Q: What does MACE-MPA-0 (machine-learned potential) give for the (110) surface of ZrRuFeSn intermetallic [F$\bar{4}$3m] (11.1 Å thick film)?
A: The surface energy is 1.57 J/m2.

Task: estimate the r2SCAN result for the (001) surface of Y$_2$Pt$_3$In$_5$ intermetallic [Cmc2$_1$].
Answer: surface energy 1.13 J/m2

Q: What does r2SCAN give for the (10-11) surface of Cs3Ag [P-6m2]?
A: The surface energy is 0.11 J/m2.

Q: What does r2SCAN give for the (11$\bar{1}$) surface of ScNi$_3$Zn$_9$ intermetallic [C2/m] (without spin polarization)?
A: The surface energy is 1.46 J/m2.

Q: What does r2SCAN give for the (100) surface of ZrInTe [I4/mmm] (4.0 Å film)?
A: The surface energy is 0.83 J/m2.

Task: estimate the r²SCAN+rVV10 result for the (100) surface of MgAl2O4 spinel [Fd-3m] (remark: may be polar).
Answer: surface energy 2.65 J/m2
When MgAl2O4 (spinel, Fd-3m) is measured, the mean surface energy is 1.8 J/m² (surface enthalpy, average over faces, derived indirectly, oxide melt solution calorimetry).

Q: What does r2SCAN give for the (211) surface of yttrium iron silicide YFe$_4$Si$_2$ [Pnnm]?
A: The surface energy is 1.98 J/m2.

Q: What does r2SCAN give for the (102) surface of ordered Hf$_{0.25}$Zr$_{0.75}$O$_2$ [I$\bar{4}$2m]?
A: The surface energy is 1.81 J/m2.

Task: estimate the PBEsol result for the (11$\bar{2}$0) surface of calcium beryllium phosphide CaBe$_2$P$_2$ [P$\bar{3}$m1] (9.3 Å thick film).
Answer: surface energy 0.89 J/m2

Task: estimate the r²SCAN+rVV10 result for the (20-1) surface of C6O2F4 [P21/c].
Answer: surface energy 0.13 J/m2

Task: estimate the r2SCAN result for the (20-25) surface of Nb3N2 [R-3c].
Answer: surface energy 2.66 J/m2

Q: What does PBEsol give for the (001) surface of scheelite-type holmium vanadate (5.5 Å thick film)?
A: The surface energy is 0.68 J/m2.

Q: What does PBEsol give for the RbKSb2S4 (100) surface [C2] (t_film = 15.2 Å)?
A: The surface energy is 0.21 J/m2.

Q: What does r2SCAN give for the (131) surface of V2NiRh3 [Cmmm] (ending in V2NiRh3 over V2NiRh3)?
A: The surface energy is 2.29 J/m2.

Task: estimate the r2SCAN result for the (130) surface of vanadium manganese silicide V$_2$MnSi$_6$ [C222].
Answer: surface energy 1.94 J/m2

Q: What does r2SCAN give for the (201) surface of calcium nickel rhodium carbide Ca$_4$Ni$_2$RhC$_5$ [C2/m] (without spin polarization)?
A: The surface energy is 1.13 J/m2.